Calculated properties

Formula  Symmetry  Method  Remark  Net magnetic moment [μB/formula unit]
MgMnO2  R-3m  DFT (PBE)  not the ground state  5.0
Eu3(AsO4)2  #166  DFT (r2SCAN)  the magnetic order is undecided  21.00
AgReN2  P-6m2  DFT (r2SCAN)  -  0.00
Cu2HgGeTe2Se2  #5  r²SCAN+rVV10  -  0.00
Cs2NaLiMn2Te4  #21  PBEsol+U  not the ground state  10.0
Mg8Ti3SiO16  #115  DFT (r2SCAN)  -  0.00
KBaSnTaO6  #216  hybrid DFT (HSE06)  -  0.00
Zn4Sb2O9  #165  DFT (r2SCAN)  -  0.00
Na3Ba2USe6  #12  r²SCAN+rVV10  -  0.00
La3Au3As4  #220  DFT (r2SCAN)  -  0.00
CsCl-type RhFe  -  DFT (PBE)  -  4.15
CoNi2Be3  #164  DFT (r2SCAN)  -  0.00